When lithium aluminum molybdate [P2] is calculated with r²SCAN, the cell volume (Z = 1) is 122.3 Å³. We ran GGA-PBE on Ge2NiPt3Si2 [Pm] and found that its cell volume is 122.7 Å³ and its number of formula units Z is 1. We ran PET-MAD-S 1.6 (machine-learned potential) on HfZrNbN3 [P-6m2] and found that its cell volume is 136.5 Å³, its number of atoms in the cell is 12 and its volume per atom is 11.37 Å³. We ran r²SCAN on lithium hexaboride [Cmmm] and found that its cell volume is 207.5 Å³, its number of atoms in the cell is 28 and its volume per atom is 7.410 Å³. When BaFeO2 [P42/mmc] is calculated with r2SCAN+U, the cell volume (8 atoms) is 127.3 Å³. We ran PBE+D3(BJ) on ordered ZrSe0.5Te1.5 [Pm] and found that its cell volume (12 atoms) is 339.2 Å³. When CuGe3Sr [I4mm] is calculated with r²SCAN, the cell volume is 199.4 Å³, the number of formula units Z is 2 and the volume per atom is 19.94 Å³. We ran GGA-PBEsol on BiTa2S4 [R-3m] and found that its cell volume (hexagonal axes) is 420.2 Å³ and its number of atoms in the cell is 21. We ran r2SCAN+rVV10 on Ag2In2STe3 [C2] and found that its cell volume is 493.1 Å³ and its number of formula units Z is 2. When Bi6O12Sb [R-3] is calculated with r²SCAN, the cell volume (hexagonal axes) is 869.8 Å³ and the number of atoms in the cell is 57. When Hf4Mn5Y [P4/mmm] is calculated with GGA-PBEsol, the cell volume is 159.4 Å³, the number of atoms in the cell is 10 and the volume per atom is 15.94 Å³. We ran GGA-PBEsol on GeSiC2 [P3m1] and found that its cell volume is 44.41 Å³ and its number of atoms in the cell is 4. We ran MACE-MPA-0 (machine-learned potential) on Al2HfO6Sr [P-3m1] and found that its cell volume (10 atoms) is 122.0 Å³ and its volume per atom is 12.20 Å³. When Fr2KEuF6 [Fm-3m] is calculated with r²SCAN, the cell volume is 883.2 Å³ and the number of formula units Z is 4. When AuMn3O8Tl [Cm] is calculated with GGA-PBEsol, the cell volume (26 atoms) is 296.6 Å³. When silver orthoperiodate [R-3c] is calculated with revPBE+D3, the cell volume (hexagonal axes) is 987.1 Å³ and the number of atoms in the cell is 72.